r²SCAN gives SrMo2O7 (space group P-1) a volume per atom of 14.4 Å3/atom.